| Compound | Space group | Theory | Result |
|---|---|---|---|
| AlSb | - | LDA | volume of the unit cell (8 atoms) 227.2 Å³; volume per atom 28.40 Å³ |
| CrNiSi<sub>2</sub> | P2<sub>1</sub> | r²SCAN | volume of the unit cell 91.60 Å³; number of formula units Z 2; volume per atom 11.45 Å³ |
| ScYTa2O8 | P2 | PBEsol | volume of the unit cell 144.4 Å³; number of atoms in the cell 12 |
| RbLiTiF<sub>6</sub> | P312 | HSE06 | volume of the unit cell (Z = 1) 145.8 Å³; volume per atom 16.20 Å³ |
| SrRh<sub>2</sub>B<sub>2</sub> | Fddd | r²SCAN | volume of the unit cell 603.6 Å³; number of atoms in the cell 40 |
| CdAl<sub>4</sub>P<sub>4</sub>Se | R3m | PBEsol | volume of the unit cell (hexagonal axes, Z = 3) 649.8 Å³ |
| K<sub>2</sub>SiF<sub>6</sub> | P-3m1 | r²SCAN | volume of the unit cell (9 atoms) 119.5 Å³; volume per atom 13.28 Å³ |
| CdSiPAs | I2<sub>1</sub>2<sub>1</sub>2<sub>1</sub> | HSE06 | volume of the unit cell (Z = 4) 360.0 Å³; volume per atom 22.50 Å³ |